Calculated properties

[hybrid DFT (HSE06)] rhombohedral Cd₃ZnO₈ (space group R3̄, No. 148): volume of the unit cell (hexagonal axes, 36 atoms) = 427.3 Å³
[DFT-PBEsol] orthorhombic Ga₄P₃As (space group Amm2, No. 38): unit cell volume (16 atoms) = 331.4 Å³
[hybrid DFT (HSE06)] monoclinic W₂GdLiO₈ (space group P2/c, No. 13): unit cell volume (Z = 2) = 300.5 Å³
[DFT (r2SCAN)] monoclinic GaIn₇As₄Sb₄ (space group Pm, No. 6): unit cell volume (16 atoms) = 496.6 Å³
[DFT (r2SCAN)] monoclinic Ag₃F₅ (space group P2₁/m, No. 11): unit cell volume = 228.0 Å³, number of formula units Z = 2
[DFT (r2SCAN)] orthorhombic TiZr₂HfSi₈ (space group Amm2, No. 38): volume of the conventional unit cell = 383.9 Å³, number of atoms in the cell = 24
[MS-B86bl] Mg3Cd (space group Pm-3m): volume of the conventional unit cell (4 atoms) = 88.78 Å³, volume per atom = 22.19 Å³
[DFT (r2SCAN)] orthorhombic CoFe₂ (space group Cmmm, No. 65): unit cell volume = 136.9 Å³, number of formula units Z = 4